Simulation summary

PET-OMAD-S+D3(BJ) (machine-learned potential) gives scandium orthovanadate [Cmcm, orthorhombic] a unit-cell volume of 302.8 Å³ and a number of atoms in the cell of 24.

EAM (force field) predicts that Pd4Ni5 [I4/mmm, tetragonal] has a unit-cell volume (18 atoms) of 231.6 Å³.

SevenNet-l3i5 (machine-learned potential) gives CsRb3Cd4O2S4 [P1, triclinic] a unit-cell volume of 378.5 Å³, a number of formula units Z of 1 and a volume per atom of 27.04 Å³.

r²SCAN gives ZnGa2P2S [Pmn21, orthorhombic] a cell volume (Z = 2) of 240.7 Å³.